Simulation summary

GaVO4 (space group C2/m) / PET-OMat-S (machine-learned potential) / unit-cell volume (Z = 4) 285.0 Å³
SrNiSO6 (space group P312, trigonal) / PBEsol / unit cell volume 102.6 Å³ / number of formula units Z 1 / volume per atom 11.40 Å³
Co2NiIr2Al5 (space group Cm) / PBEsol / unit cell volume 246.8 Å³ / number of formula units Z 2 / volume per atom 12.34 Å³
In2VBr6 (space group R3, rhombohedral) / r2SCAN+U+rVV10 / unit cell volume (hexagonal axes) 916.7 Å³ / number of atoms in the cell 27
Nb3Te2 (space group I4/mmm, tetragonal) / vdW-DF3-opt2 / unit cell volume (10 atoms) 223.1 Å³ / volume per atom 22.31 Å³
PbSi3C2Ge2 (space group Amm2) / MACE-MPA-0 (machine-learned potential) (remark: doubtful: it relaxed to a cell whose proportions differ from the given one's by over 8%) / unit cell volume (16 atoms) 275.1 Å³
Mg2W3O8 (space group P63mc, hexagonal) / r2SCAN / cell volume (Z = 2) 287.0 Å³ / volume per atom 11.04 Å³
La2Mn2O3Se2 (space group I4/mmm, tetragonal) / r2SCAN / unit cell volume (18 atoms) 323.6 Å³